DFT results

When C18H26MgN8O10S2 (P-1) is calculated with HSE, the calculated Eg (direct) is 4.50 eV and the calculated band gap with SOC is 4.44 eV.